Computed values

Cs3BiPa2O9 in P-3m1 by r²SCAN shifted to the HSE06 gap → refractive index at long wavelengths 2.21, electronic permittivity 4.87, refractive index at 589 nm 2.34, birefringence at long wavelengths 0.006, birefringence at 589 nm 0.007, onset of direct absorption at 1 per μm 2.73 eV
Zr3Co2Ga3 in Cmcm by r²SCAN → electrons per atom (filled shells, Zr 4d) 3.0, band centre from the Fermi level (filled shells, Zr 4d) -1.95 eV, electrons per atom (filled shells, Co 3d) 7.8, band centre from the Fermi level (filled shells, Co 3d) -1.90 eV, electrons per atom (filled shells, Ga 4s) 1.2, band centre from the Fermi level (filled shells, Ga 4s) -6.75 eV
BeCdS2 in Pmc21, holes by r²SCAN + spin-orbit coupling → Seebeck coefficient at 600 K (doping 1e+18 per cm³) 602 μV/K, Seebeck coefficient at 600 K (doping 1e+19 per cm³) 405 μV/K, Seebeck coefficient at 600 K (doping 1e+20 per cm³) 217 μV/K, Seebeck coefficient at 600 K (doping 1e+21 per cm³) 90 μV/K
LaAl in Cmcm by GGA-PBE → volume 27 Å³/atom
AgAu6Bi in P4/mmm by r²SCAN → mean Bader basin volume (Ag) 15.4 Å³, mean Bader basin volume (Au) 19.4 Å³, mean Bader basin volume (Bi) 20.1 Å³
PdTe2Zr6 in P-62m by r²SCAN → colour CIELAB (L*) 79, colour CIELAB (a*) 0.00, colour CIELAB (b*) 6, colour CIELAB (C*) 6
ZnMnAl4Se8 in C2 by r²SCAN and HSE06 (remark: signs depend on the cell's orientation) → piezoelectric stress coefficient (e34) 0.09 C/m², piezoelectric stress coefficient (e36) 0.00 C/m²
Ca2O5Te in C2/c, holes by r²SCAN + spin-orbit coupling → Seebeck coefficient at 900 K (doping 1e+18 per cm³) 758 μV/K, Seebeck coefficient at 900 K (doping 1e+19 per cm³) 560 μV/K, Seebeck coefficient at 900 K (doping 1e+20 per cm³) 363 μV/K, Seebeck coefficient at 900 K (doping 1e+21 per cm³) 177 μV/K
ordered Ba0.5Sr0.5Cl2 in R-3m by r²SCAN+rVV10 shifted to the HSE06 gap → onset of direct absorption at 1 per μm 7.11 eV, computed onset above band gap 0.40 eV, onset of direct absorption at 10 per μm 7.41 eV, direct absorption at 589 nm 0.00 per μm, efficiency of an ideal solar cell 0.5 μm thick by direct absorption 0.0 %
Ca2Se4Sn in Pbam, (010) slab, slab thickness = 11.7 Å by PBEsol+D3 → surface ionization energy 5.1 eV
Bi16O25 in I-42m by r²SCAN → hole mass (in the ab plane) 5.6 m_e, hole mass (along c) 6.1 m_e
Au2GeHgS2Te2 in C2 by GGA-PBEsol (remark: doubtful) → mean electronic relative permittivity 11.53, long-wavelength refractive index (mean over directions) 3.396
LaMg2O6Ta in C2/m by GGA-PBEsol → formation energy -2.9 eV/atom
Al2Au7Mg in I4/mmm, (100) slab by r²SCAN → surface energy 1.0 J/m2
B2Rh6Sn5 in P-62m by HSE06 + spin-orbit coupling → undoped Seebeck coefficient with scattering by density of states (300 K) -1 μV/K, undoped Seebeck coefficient with scattering by density of states (600 K) -1 μV/K, undoped Seebeck coefficient with scattering by density of states (900 K) 1 μV/K
AuK3Si4 in Pmmn, (110) slab by RPBE (remark: relaxed again to a volume 9% larger than its try's) → adsorption energy of CO by RPBE -0.23 eV
Ga2MgRu in P21/c by r²SCAN → mean Bader basin volume (Mg) 6.3 Å³, mean Bader basin volume (Ru) 24.2 Å³, mean Bader basin volume (Ga) 17.6 Å³
AgPt2Si4 in R-3m by r²SCAN → volume 17 Å³/atom
Hf2PtSSe5 in P3m1, under 4 GPa by rev-vdW-DF2 → lowest optical phonon at the zone centre (negative if imaginary) 30.80 cm⁻¹
NiS3Th4 in I4/mmm by r²SCAN+rVV10 → elongation of the equilibrium shape 1, flatness of the equilibrium shape 1.02, mean surface energy of the equilibrium shape 1.24 J/m², formation energy of a 5 nm particle -1.423 eV per atom, sphericity of the equilibrium shape 0.87, share of the equilibrium shape on {001} 24 %
Ga4Mg2Zn3 in Fmmm by r²SCAN → density 5.66 g/cm³
K2LiP in Cmcm by r²SCAN+rVV10 → hole mass (along a) 2.5 m_e, hole mass (along c) 3.6 m_e, hole mass (along b) 7.9 m_e
Ag15Al7B8GdHO32 in P1 by r²SCAN (remark: the magnetic order is undecided) → largest atomic moment 6.78 μB, magnetisation 0.12 T, lead of parallel spins over the best other order 0.0 meV per magnetic atom
In2O8PaTa in Cmmm by r²SCAN → distance to the next valence band 0.00 eV
BiInS in C2/m by r²SCAN+rVV10 shifted to the HSE06 gap → computed onset above band gap 0.07 eV, onset of direct absorption at 10 per μm 2.01 eV, direct absorption at 589 nm 12 per μm, efficiency of an ideal solar cell 0.5 μm thick by direct absorption 28.5 %
AgNdSn in P63mc by r²SCAN → states at the Fermi level 0.13 per eV per atom
KLiO5Si2 in P21 by r²SCAN → electrons per atom (filled shells, K 3p) 6.0, band centre from the valence band top (filled shells, K 3p) -11.25 eV, electrons per atom (filled shells, Si 3p) 0.9, band centre from the valence band top (filled shells, Si 3p) -4.45 eV, electrons per atom (filled shells, O 2p) 5.2, band centre from the valence band top (filled shells, O 2p) -2.48 eV
In2Te3 in Imm2, holes by r²SCAN + spin-orbit coupling (remark: The undoped crystal's own electrons and holes change the coefficient by 10 μV/K or more up to 10¹⁸ per cm³ at 600 K and up to 10¹⁹ at 900 K, and the second set's often at heavier doping and lower temperature too. Those values, of which some even have their sign reversed, hang on the gap, and on giving electrons and holes the same relaxation time. r2SCAN usually makes a gap too narrow. HSE06 gives these bands a gap of 0.86 eV) → highest power factor over relaxation time (300 K) 9.8 ×10¹⁰ W/(m K² s), highest power factor over relaxation time (600 K) 18 ×10¹⁰ W/(m K² s), highest power factor over relaxation time (900 K) 25 ×10¹⁰ W/(m K² s)
As3Co2Ge in P21, (101) slab by r²SCAN → surface energy 1.3 J/m2
Be3Cd2S2Te3 in R3m by r²SCAN+rVV10 → hole mass (harmonic mean over directions) 0.394 m_e
La3GaOS5 in Pnma by r²SCAN → mean on site force constant (La) 129 N/m, mean on site force constant (Ga) 183 N/m, mean on site force constant (O) 110 N/m, mean on site force constant (S) 110 N/m
GeMgS4Zn2 in Pmm2 by TASK (remark: doubtful) → mean electron effective mass 0.54 m_e